Calculated properties

| crystal | space group | method | G [GPa] | Young's modulus E [GPa] |
|---|---|---|---|---|
| Gd4 O12 Ti3 | P21/c | r2SCAN | 78 | 200 |